Simulation summary

Compound  Symmetry  Functional  Remark  Magnetic moment [μB/formula unit]
MnIrPt2  P4/mmm  WC  not the ground state  3.52
TiVSi4  F222  r²SCAN  -  0.00
nickel metasilicate (NiSiO3)  R-3  PBEsol  other calculations of this phase find no net moment  2.0
Cs2RbNpBr6  P21/c  r2SCAN+U  -  4.0